DFT results

Ba₆SbPo₂I₃ (C2/m, No. 12) by r2SCAN+rVV10 => Po 6p electron count per atom (filled states) 5.4, EF-referenced center of mass of the occupied Po 6p partial DOS -3.38 eV, I 5p electron count per atom (filled states) 5.7, EF-referenced center of mass of the occupied I 5p partial DOS -5.55 eV
Co3Sb5As (P2/m) by r²SCAN => ωp 2.85 eV, root-mean-square Fermi velocity 4.56 ×10⁵ m/s, figure of merit ρ0λ 28.1 ×10⁻¹⁶ Ω m², smallest intraband plasma frequency 1.68 eV, maximum plasma energy ħω_p 4.28 eV, resistivity × MFP along the best axis 12.4 ×10⁻¹⁶ Ω m²
Cd3BiI3 (Pm) by r²SCAN => lowest zone-center optical phonon frequency (negative if imaginary) 15.61 cm^-1
V₅Mo (C2/m, No. 12) by r²SCAN => V/N 14 A^3/atom
Cd4ZnSeTe4 (Cm) by Stillinger-Weber (force field) => arithmetic mean of the Voigt and Reuss shear moduli 21.80 GPa, VRH-averaged elastic modulus E 56.65 GPa, ν (Hill average) 0.299, vL (polycrystal) 3.614 km s⁻¹, polycrystalline transverse sound velocity 1.934 km s⁻¹, Debye temperature from elastic constants 203.7 K
ordered Mo₀.₅W₀.₅Ge₂ (Cmmm, No. 65), pressurized to 9 GPa by HSE06 => lowest zone-center optical phonon frequency (negative if imaginary) 140.5 cm^-1
KLa(SO₄)₂·H₂O (P3₂21, No. 154) by r²SCAN => crystal density 3.25 g/cm3
VCo₂Cu (Fm3̄m, No. 225) by r²SCAN => DOS at the Fermi level 0.57 per eV per atom
NbV₂Ga (P4/mmm, No. 123) by r²SCAN => avg. Bader charge (Nb) -0.02 e, avg. Bader charge (V) 0.43 e, avg. Bader charge (Ga) -0.84 e
La₃Pd₄Zn₄ (Immm, No. 71) by r2SCAN with the coupling to phonons => electronic heat capacity coefficient calculated with r2SCAN, after any correction for spin-orbit interaction 18.74 mJ/(mol K²)
C13H5F5O2 (P21) by HSE06 => calculated band gap Eg 2.8 eV
C14 TiCr₂ (P6₃/mmc, No. 194), (101̄0) surface, 12.5 Å thick layer by HSE06 => calculated band gap Eg 0.0 eV